Computed values

Compound & Symmetry & Functional & Magnetic moment [μB/formula unit] \\
\hline
InAlSe$_2$ & I4/mcm, #140 & r2SCAN meta-GGA & 0.00 \\